Computed values

r²SCAN+U gives BaIn2TiF8 (space group P2/m) an electrons per atom (filled shells, Ti 3d) of 1.7, a band centre from the valence band top (filled shells, Ti 3d) of -6.03 eV, an electrons per atom (filled shells, F 2p) of 5.6 and a band centre from the valence band top (filled shells, F 2p) of -4.66 eV.